Simulation summary

Compound, Space group, Functional, Calculated bandgap energy [eV]
Li3La2NpS6, C2/m, HSE06 hybrid DFT, 1.96